Calculated properties

Calculations on Cs2BiReO6 (space group Fm-3m) with r2SCAN (remark: without LO-TO splitting) yield an ω_max(Γ) of 810 1/cm.